Calculated properties

FeCr2Cl6 (iron chromium chloride) (Pnnm, #58)
functional: r²SCAN+U+rVV10
conventional cell volume: 391.0 Å³
number of atoms in the cell: 18
volume per atom: 21.72 Å³

K4HClBr2 (P2/m, #10)
functional: PBEsol
unit cell volume (Z = 1): 246.4 Å³
volume per atom: 30.80 Å³